r2SCAN+U run on Ba2Pb2YCu3O8 in P2221 finished: net moment = 0.00 μB/atom
r2SCAN+SOC run on tetragonal Ba₂FeTaO₆ (barium iron tantalate) in P4/mmm, +1.6% biaxial strain in the (001) plane (remark: not the ground state) finished: net moment = 0.49 μB/atom